With r2SCAN + SOC, we obtain for p-type carriers in Ga7InSb8 (F-43m) (remark: The undoped crystal's own electrons and holes change the coefficient by 10 μV/K or more up to 10¹⁸ per cm³ at 300 K, up to 10¹⁹ at 600 K and up to 10¹⁹ at 900 K, and the second set's often at heavier doping and lower temperature too. Those values, of which some even have their sign reversed, hang on the gap, and on giving electrons and holes the same relaxation time. r2SCAN usually makes a gap too narrow. HSE06 gives these bands a gap of 0.42 eV) a Seebeck coefficient at 600 K (doping 1e+18 per cm³) of -23 μV/K, a Seebeck coefficient at 600 K (doping 1e+19 per cm³) of 227 μV/K and a Seebeck coefficient at 600 K (doping 1e+20 per cm³) of 127 μV/K.
Calculations on BaYCuSi3 (Fmmm) with r2SCAN yield a unscreened plasma energy of free electrons of 2.87 eV, a least unscreened plasma energy over polarisations of 2.19 eV, a lowest plasmon of 12.46 eV, a sunlight absorbed by an opaque piece of 55 %, a daylight through a 10 nm film of 30 % and a width of hyperbolic range of 0.00 eV.
With r2SCAN, we obtain for In2Ga4NP4As (P1) (+0.5% biaxial strain in the (100) plane) a volume of 20.6 Å³/atom.
With r2SCAN, we obtain for MnRhCuGa (F-43m) a states at the Fermi level of 0.39 per eV per atom.
With PBEsol, we obtain for CaI6RbSb (P312) a calculated band gap of 2.53 eV.
With r2SCAN, we obtain for Ca4As2S (I-42d) (at 300 K) a frequency below which heat is carried (50%) of 64 cm-1 and a frequency below which heat is carried (90%) of 180 cm-1.
Calculations on CuNa4O8Pt3 (C2/m) with r2SCAN shifted to the HSE06 gap yield a calculated onset above band gap of 0.10 eV, an onset of direct absorption at 10 per μm of 2.93 eV, a direct absorption at 589 nm of 0.00 per μm and an efficiency of an ideal solar cell 0.5 μm thick by direct absorption of 7.5 %.
Calculations on CsNaTcF6 (P-31c) with r2SCAN yield a mean Bader basin volume (Cs) of 37.5 Å³, a mean Bader basin volume (Na) of 8.4 Å³, a mean Bader basin volume (Tc) of 10.6 Å³ and a mean Bader basin volume (F) of 17.3 Å³.
Calculations on Ni3Sn-type InTi3 with r2SCAN yield a shear modulus of 49 GPa and a Young's modulus of 130 GPa.
Calculations on Pd4Zn3In (R-3m) with r2SCAN (remark: elastically unstable) yield an elastic constant (C11) of 221 GPa, an elastic constant (C12) of 128 GPa, an elastic constant (C13) of 110 GPa, an elastic constant (C33) of 204 GPa, an elastic constant (C44) of 25.8 GPa and an elastic constant (C14) of -36.9 GPa.
With r2SCAN, we obtain for ZrNbIr6 (P4/mmm) a nearest neighbours (Ir–Ir) of 2.72 Å, a nearest neighbours (Nb–Ir) of 2.75 Å and a nearest neighbours (Zr–Ir) of 2.78 Å.
With r2SCAN with HSE06 band edges, we obtain for O vacancy in scheelite-type KTcO4 (I41/a) (in the growth that favours it most) (remark: further charges may be stable) a formation energy with Fermi level at valence band top (charge +2) of -2.83 eV, a formation energy with Fermi level at valence band top (charge +1) of -1.19 eV and a formation energy with Fermi level at valence band top (charge 0) of 1.75 eV.
Calculations on the (100) surface of Pd5In2Ge (Pbam) (14.0 Å film) with rev-vdW-DF2 yield a work function of 4.55 eV.
With r2SCAN, we obtain for V6WRu (Amm2) a magnetisation of 0.065 T and a spin polarisation at Fermi level of -16 %.
Calculations on PtRhSr2 (Amm2) with r2SCAN yield a calculated band gap of 0.00 eV.
With r2SCAN, we obtain for AlCoHfZn (F-43m) an interband ε2 (0.5 eV) of 42, an interband ε2 (0.75 eV) of 21, an interband ε2 (1 eV) of 24, an interband ε2 (1.25 eV) of 41, an interband ε2 (1.5 eV) of 37 and an interband ε2 (2 eV) of 20.
Calculations on Bi3S8TiTl3 (R-3m) with r2SCAN+rVV10 yield a field gradient Vzz (Ti) of 0.42 ×10²¹ V/m², a field gradient's asymmetry (Ti) of 0.00, a quadrupole coupling size (Ti) of 2.52 MHz and a highest NQR line (Ti) of 0.540 MHz.
With r2SCAN, we obtain for GaP a magnetic moment of 0.00 μB/atom.
Calculations on AlB4N5 (Imm2) (at 3 GPa) with r2SCAN yield a lowest optical phonon at the zone centre (negative if imaginary) of 307.0 cm⁻¹, a mean lattice thermal conductivity at 300 K of 201.9 W/(m K) and a mean lattice thermal conductivity at 300 K with a single isotope of each element of 231.2 W/(m K).
With HSE06, we obtain for ScNb2O6 (P21/c) (remark: doubtful: it includes the strain energy of another functional's geometry) a formation energy of -3.02 eV/atom.
Calculations on Ag2SnF6 (P21/c) with r2SCAN yield an electrons per atom (filled shells, F 2p) of 5.6 and a band centre from the valence band top (filled shells, F 2p) of -4.07 eV.
Calculations on Cs2F7Pb2Tl (C2/m) with r2SCAN shifted to the HSE06 gap yield an onset of direct absorption at 1 per μm of 4.50 eV, a calculated onset above band gap of 0.42 eV, an onset of direct absorption at 10 per μm of 4.65 eV, a direct absorption at 589 nm of 0.00 per μm and an efficiency of an ideal solar cell 0.5 μm thick by direct absorption of 0.0 %.
With r2SCAN, we obtain for Mn3Rh4Pd2Ga2Ge (P21/m) a shear modulus of 65 GPa and a Young's modulus of 174 GPa.
With r2SCAN+U, we obtain for Sr9Co2Mn5O21 (C2/c) a volume of 12.9 Å³/atom.
Calculations on a random substitutional alloy of (GaxB1−x)2Se3 (x = 0.75) (Cc) with HSE06 yield a calculated band gap with spin-orbit coupling of 2.11 eV and a calculated gap bowing of 0.14 eV.
Calculations on the (110) surface of Mo2Pd3 (I4/mmm) (5.8 Å film) with PBEsol yield a work function of 4.70 eV.
Calculations on murdochite-type Mg6MnO8 with PBEsol yield a shear modulus (Hill average) of 107.7 GPa, a Young's modulus (Hill average) of 259.9 GPa, an elastic constant C11 of 274.6 GPa, an elastic constant C12 of 84.31 GPa, an elastic constant C44 of 116.9 GPa and a largest spin moment on one atom of 2.749 μB.
Calculations on Cr substituting for Cu (Cr_Cu) in CuS7SiY3 (P6_3) (in the growth that favours it most) with r2SCAN with HSE06 band edges (remark: further charges may be stable) yield a formation energy with Fermi level in mid gap of 0.75 eV.
With r2SCAN, we obtain for Nb3V5 (Cmmm) an electrons per atom (filled shells, Nb 4d) of 4.3, a band centre from the Fermi level (filled shells, Nb 4d) of -1.82 eV, an electrons per atom (filled shells, V 3d) of 4.0 and a band centre from the Fermi level (filled shells, V 3d) of -1.39 eV.
Calculations on the Mössbauer hyperfine parameters of 193Ir in Co4Ir2NiRh (P4/mmm) with r2SCAN yield a mean isomer shift against Ir metal of 0.63 mm/s.
Calculations on the Si (110)/CoSi2 interface, with Zr segregation with r2SCAN with HSE06 band edges (remark: this method failed its lab check) yield an electron barrier of 0.46 eV and a hole barrier of 0.66 eV.
Calculations on N substituting for O (N_O) in BaNiO2 (Cmcm) (in the growth that favours it most) with r2SCAN with HSE06 band edges yield a formation energy with Fermi level in mid gap of 1.89 eV.